DFT results

At the HSE06 with spin–orbit coupling level, n-type conduction in Cd<sub>2</sub>Sn<sub>2</sub>Sb<sub>3</sub>As (space group C2) shows a Seebeck coefficient at 600 K (doping 1e+18 per cm³) of -96 μV/K and a Seebeck coefficient at 600 K (doping 1e+19 per cm³) of -75 μV/K.
According to LDA, platinum silicide (PtSi) (space group P4/nmm) has a density of states within about 0.2 eV of the Fermi level of 0.128 states/eV per atom.
At the r2SCAN level, the (110) surface of Ir<sub>5</sub>Sn<sub>7</sub> (space group I4mm) (terminated by 2 Ir, with Sn beneath) shows a work function of 4.76 eV.
At the r2SCAN level, the (110) surface of MnFe<sub>2</sub>Ge<sub>3</sub> (space group Cmmm) shows a work function of 4.56 eV.
At the r²SCAN shifted to the HSE06 gap level, pyrochlore Pb<sub>2</sub>Eu<sub>2</sub>O<sub>7</sub> shows a direct absorption at 589 nm of 0.00 per μm and an efficiency of an ideal solar cell 0.5 μm thick by direct absorption of 12.9 %.
At the r2SCAN level, Ag2HgSiSeTe3 (space group Cm) shows a lowest optical phonon at the zone centre (negative if imaginary) of 21.99 cm⁻¹.
At the r2SCAN level, BaPbAl<sub>4</sub>O<sub>8</sub> (space group Pm) shows a shear modulus (Hill average) of 43.17 GPa, a Young's modulus (Hill average) of 110.1 GPa, an energy of mixing from BaAl2O4 and PbAl2O4 in the Ama2 structure of 3.064 meV/atom, a Poisson's ratio (Hill average) of 0.275, a longitudinal speed of sound in a polycrystal of 5.426 km/s and a transverse speed of sound in a polycrystal of 3.023 km/s.
At the r²SCAN+rVV10 with HSE06 band edges level, P63/mmc Al5C3N(0001) on R-3 MgTiO3(0001) shows a valence offset (film less substrate) of 2.93 eV and a conduction offset (film less substrate) of -0.04 eV.
According to r²SCAN+rVV10, a ScAl<sub>3</sub>(100)/BP(100) junction has a shortest distance across of 2.02 Å and an interface dipole of -1.00 eV.
According to r2SCAN, Sr<sub>4</sub>LaMg<sub>5</sub> (space group P4/mmm) has an elastic constant (C11) of 31.1 GPa, an elastic constant (C12) of 18.7 GPa, an elastic constant (C13) of 17.7 GPa, an elastic constant (C33) of 29.9 GPa, an elastic constant (C44) of 22.0 GPa and an elastic constant (C66) of 22.4 GPa.
According to r²SCAN+rVV10, BaAg<sub>2</sub>GeTeSe<sub>3</sub> (space group P1) has an electron effective mass of 0.47 m_e.
At the r2SCAN level, TiV<sub>2</sub>C<sub>3</sub> (space group C2/m) shows a magnetic moment of 0.00 μB/atom.
At the r2SCAN level, silver sulfate (Ag<sub>2</sub>SO<sub>4</sub>) (space group I-42m) (remark: signs depend on the cell's orientation) shows an ions' part of the Pockels coefficient (r63) of -2.98 pm/V and an ions' part of the Pockels coefficient (r41) of -0.17 pm/V.
According to r²SCAN with spin–orbit coupling, Sr3Ga3Ge2TaO14 (space group P321) has a valence spin splitting of 12 meV, a conduction spin splitting of 0.00 meV and a conduction spin splitting coefficient α of 0.05 eV Å.
According to r2SCAN, CuHg2BS4 (space group I-4) has a field gradient Vzz (Cu) of -1.31 ×10²¹ V/m², a field gradient's asymmetry (Cu) of 0.00, a quadrupole coupling size (Cu) of 6.95 MHz, a highest NQR line (Cu) of 3.47 MHz and a field gradient's asymmetry (B) of 0.00.
At the PBEsol+DMFT level, CoPdAu<sub>2</sub>In (space group P3m1) (-2% uniaxial strain parallel to [0001]) shows a largest lasting moment of a d shell in the paramagnet of 1.914 μB and a largest instantaneous moment of a d shell of 1.988 μB.